Calculated properties

Crystal  Symmetry  Functional  Total spin moment per formula unit [μB]
GdGaO2  Pmmn  DFT (r2SCAN)  0.00
AgSbSe2F6  C2/c  DFT (r2SCAN)  0.00